DFT results

crystal; space group; theory; result
NaNbS2; P63/mmc; PET-MAD-S 1.6 (machine-learned potential); "unit cell volume 142.9 Å³; number of formula units Z 2"
La₂TiS₅; Pba2, No. 32; r2SCAN; "volume of the unit cell 354.1 Å³; number of atoms in the cell 16"
Cu2Ga2SeS3; C2; LDA; "volume of the conventional unit cell 301.3 Å³; number of atoms in the cell 16"
LiCa; Pm3̄m, No. 221; r2SCAN; "conventional cell volume 64.30 Å³; number of atoms in the cell 2"
NaAgF₄; C2/m, No. 12; r2SCAN; "volume of the conventional unit cell 162.0 Å³; number of formula units Z 2"
UB4; P4/mbm; r²SCAN+rVV10; cell volume V (Z = 4) 200.6 Å³
Mg₅InSi; P4/mmm, No. 123; r2SCAN; cell volume (7 atoms) 151.9 Å³
Hf₅PdGe₂; Cmcm, No. 63; r2SCAN; "volume of the conventional unit cell 612.8 Å³; number of formula units Z 4"